Simulation summary

## yttrium scandium gallium nitride (Y6ScGaN8) (P2/m, no. 10)
PET-OMAD-S (machine-learned potential) results
volume per atom: 13.3 Å^3/atom